First-principles data

At the r²SCAN+rVV10 level, LiYTe2 (R-3m) shows a calculated direct gap Eg^dir of 2.42 eV.
At the r2SCAN level, NaAuSb (Cmcm) shows a magnetic moment per atom of 0.0 μB/atom.
According to HSE06, CsGe2SiP3 (Pmc21) has a calculated direct gap Eg^dir of 2.19 eV.
At the r2SCAN level, Ir2ThZn3 (P6/mmm) shows a D_calc of 13.01 g/cm^3, a cohesive energy of 4.62 eV/atom and a D(EF) of 0.45 per eV per atom.